HSE06+D3 predicts that tetragonal Cu4TiS4 [I-42m] has a heat of formation of -0.7 eV/atom.